Computed values

Within DFT (PBEsol), trigonal Ba2SbNbTe6 in P-3m1, trigonal is found to have a unit cell volume (10 atoms) of 334.1 Å³ and a volume per atom of 33.41 Å³.
Within r2SCAN+rVV10, monoclinic Bi2Sc2Hf3S12 in C2/m, monoclinic is found to have a volume of the conventional unit cell of 908.2 Å³ and a number of atoms in the cell of 38.
Within DFT (PBEsol), hexagonal MgCN2 (magnesium cyanamide) in P63/mmc, hexagonal is found to have a cell volume of 86.53 Å³ and a number of formula units Z of 2.
triclinic KHf3V8O24 in P1, triclinic was studied in hybrid DFT (HSE06), where its cell volume V (36 atoms) equals 510.1 Å³ and its volume per atom equals 14.17 Å³.
Within DFT (r2SCAN), orthorhombic GdPdGe2 in Cmcm, orthorhombic is found to have a volume of the conventional unit cell (Z = 4) of 315.5 Å³.
hexagonal RuSn6Bi2 in P-62m, hexagonal was studied in r2SCAN+rVV10, where its unit cell volume (Z = 1) equals 237.0 Å³.
Within hybrid DFT (HSE06), high-temperature hexagonal barium aluminate is found to have a unit cell volume of 208.7 Å³ and a number of formula units Z of 2.
monoclinic Ti8AlGa5 in C2/m, monoclinic was studied in DFT (r2SCAN), where its volume of the unit cell equals 438.1 Å³ and its number of formula units Z equals 2.